Computed values

Task: estimate the MACE-MPA-0 (machine-learned potential) result for cubic Sn-Pd-Cu compound SnPd2Cu in Fm-3m.
Answer: volume of the conventional unit cell 252.9 Å³ and number of formula units Z 4

Q: What does DFT-HSE06 give for AlIn3Sn2S2 in C2?
A: The cell volume (16 atoms) is 470.8 Å³.

Q: What does PET-OMat-S (machine-learned potential) give for tetragonal Ir-Ag-Au-Sn compound Ir2AgAuSn8 in I4/mmm?
A: The cell volume V (24 atoms) is 575.0 Å³.

Q: What does MACE-MPA-0 (machine-learned potential) give for tetragonal Nb-Rh-Au compound NbRhAu in I4mm?
A: The volume of the conventional unit cell (Z = 2) is 100.7 Å³.

Task: estimate the r2SCAN+D4 result for trigonal Sb14Te3 in P-3m1.
Answer: conventional cell volume 592.5 Å³, number of formula units Z 1 and volume per atom 34.85 Å³

Q: What does r2SCAN+rVV10 give for tetragonal copper gallium telluride (CuGa2Te4) in I-42m?
A: The cell volume V is 402.1 Å³ and the number of atoms in the cell is 14.

Task: estimate the DFT-r2SCAN result for CsScBr3 in P63/mmc.
Answer: cell volume (10 atoms) 332.7 Å³

Task: estimate the DFT-r2SCAN result for hexagonal sodium silver gold telluride (Na2AgAuTe2) in P-6m2.
Answer: unit cell volume (Z = 1) 159.6 Å³

Q: What does r2SCAN+rVV10 give for triclinic Be2LiCsI3BrCl2 in P1?
A: The volume of the conventional unit cell (10 atoms) is 305.4 Å³.

Task: estimate the DFT-PBEsol result for LaInHgSe3 in Cmcm.
Answer: cell volume V (24 atoms) 671.6 Å³

Q: What does DFT-PBEsol give for Cu in Fm-3m?
A: The unit cell volume (4 atoms) is 45.42 Å³.

Task: estimate the PET-MAD-S 1.6 (machine-learned potential) result for tetragonal titanium tantalum nitride (TiTa2N3) in I4/mmm.
Answer: unit cell volume 124.8 Å³ and number of atoms in the cell 12

Task: estimate the DFT-r2SCAN result for Sr3Ga2(SeO3)6 in R-3c.
Answer: cell volume V (hexagonal axes) 2600 Å³ and number of formula units Z 6

Task: estimate the r2SCAN+rVV10 result for trigonal lead magnesium sulfide (PbMg2S3) in P3m1.
Answer: unit cell volume 155.1 Å³ and number of formula units Z 1

Q: What does r2SCAN+rVV10 give for trigonal Cs-Sc-Pt compound CsScPt3 in P-3m1?
A: The cell volume V (10 atoms) is 343.2 Å³.

Task: estimate the EAM (force field) result for AlCu in R-3m.
Answer: cell volume V (hexagonal axes, 6 atoms) 77.90 Å³